Calculated properties

With HSE06+D3, we obtain for AlIn3Se4 in P1 (P1 order with 50% unlike pairs) a relative energy vs. Cm ordering of -9.129 meV atom⁻¹.